DFT results

Ruddlesden-Popper Cd₂Cl₇Rb₃ | r2SCAN+rVV10 | unit cell volume (Z = 2): 704.4 Å³
Li3NbO4 (I-42m) | HSE06 hybrid DFT | unit cell volume: 181.9 Å³ | number of formula units Z: 2
rhombohedral F₃InK (R3̄, No. 148) | r2SCAN meta-GGA | conventional cell volume (hexagonal axes): 554.0 Å³ | number of atoms in the cell: 30
TiMoCo (Ima2) | MACE-MPA-0 (machine-learned potential) | unit cell volume (Z = 4): 169.3 Å³
triclinic Al₆Cd₂S₉Se₂ (P1, No. 1) | r2SCAN meta-GGA | unit-cell volume: 439.7 Å³ | number of formula units Z: 1
monoclinic CaGe₂MnO₆ (C2/c, No. 15) | r2SCAN+U | volume of the conventional unit cell (Z = 4): 497.2 Å³ | volume per atom: 12.43 Å³
orthorhombic AlMoV₂ (Ama2, No. 40) | r2SCAN meta-GGA | conventional cell volume: 227.0 Å³ | number of formula units Z: 4
Cd5S3Te2 (Imm2) | HSE06 hybrid DFT | cell volume: 580.5 Å³ | number of formula units Z: 2
tetragonal Ag₄GeSb₃Sr₂ (P4̄m2, No. 115) | r2SCAN+rVV10 | unit cell volume (Z = 1): 246.1 Å³
tetragonal IrTi₂ (I4/mmm, No. 139) | r2SCAN meta-GGA | conventional cell volume (6 atoms): 91.75 Å³ | volume per atom: 15.29 Å³
orthorhombic BO₂SeY (Cmc2₁, No. 36) | r2SCAN+D3(BJ) | unit cell volume: 383.3 Å³ | number of atoms in the cell: 20
C14 Fe₂Sc | r2SCAN meta-GGA | volume of the conventional unit cell (Z = 4): 175.3 Å³
orthorhombic O₇Re₂ (P2₁2₁2₁, No. 19) | vdW-DF3-opt2 | cell volume V: 1030 Å³ | number of formula units Z: 8
ZrNb3B8 (P6/mmm) | PET-MAD-S 1.6 (machine-learned potential) | unit cell volume: 114.4 Å³ | number of formula units Z: 1 | volume per atom: 9.536 Å³
Ti3MoCuNi (I4/mmm) | r2SCAN meta-GGA | cell volume: 347.5 Å³ | number of formula units Z: 4 | volume per atom: 14.48 Å³
rhombohedral Co₁₁O₁₆V (R3̄m, No. 166) | r2SCAN+U | unit cell volume (hexagonal axes, Z = 3): 806.4 Å³
cubic MgMoRu₂ (Fm3̄m, No. 225) | r2SCAN meta-GGA | unit cell volume (16 atoms): 231.8 Å³
triclinic C₂₀H₁₅ClN₂O (P1̄, No. 2) | r2SCAN+rVV10 | unit cell volume (Z = 2): 759.7 Å³
monoclinic Ca₂GeO₆Ti (P2₁/c, No. 14) | r2SCAN meta-GGA | unit cell volume (Z = 4): 430.0 Å³
trigonal AsGa₃PSb (P3m1, No. 156) | GGA-PBEsol | unit cell volume (Z = 1): 142.0 Å³
delafossite CuEuO₂ | r2SCAN meta-GGA | unit-cell volume (hexagonal axes): 196.7 Å³ | number of atoms in the cell: 12
W2MoO9 (Cmmm) | PW91 | volume of the unit cell: 368.7 Å³ | number of atoms in the cell: 24
orthorhombic ordered Ga₀.₅Al₀.₅As (Imm2, No. 44) | r2SCAN+D3(BJ) | unit cell volume: 293.1 Å³ | number of atoms in the cell: 16
tetragonal BiCa₅Ge₂ (I4/mcm, No. 140) | r2SCAN+rVV10 | cell volume V: 906.2 Å³ | number of formula units Z: 4
orthorhombic Cs₂O₁₀Sr₂Ta₂Ti (Fmm2, No. 42) | r2SCAN meta-GGA | volume of the unit cell: 1021 Å³ | number of atoms in the cell: 68
Cu(NO3)2 (I41/a) | r2SCAN+U | unit cell volume (72 atoms): 1222 Å³
ScAuSnS4 (Imma) | r2SCAN meta-GGA | cell volume V: 614.6 Å³ | number of atoms in the cell: 28
rhombohedral ordered In₀.₅Ga₀.₅N (R3m, No. 160) | DFT-LDA | conventional cell volume (hexagonal axes): 158.6 Å³ | number of atoms in the cell: 12 | volume per atom: 13.22 Å³
tetragonal AgGa₂Ti (P4/mmm, No. 123) | GGA-PBEsol | conventional cell volume: 62.25 Å³ | number of atoms in the cell: 4
orthorhombic CoFe₂Pd (Cmcm, No. 63) | PET-OMat-S (machine-learned potential) | unit cell volume: 204.2 Å³ | number of formula units Z: 4 | volume per atom: 12.76 Å³
cubic ordered Mg₀.₅Cd₁.₅Ge (Pn3̄m, No. 224) | r2SCAN meta-GGA | volume of the unit cell (12 atoms): 272.4 Å³
tetragonal Ir₅PZr (P4/mmm, No. 123) | r2SCAN meta-GGA | cell volume: 105.1 Å³ | number of atoms in the cell: 7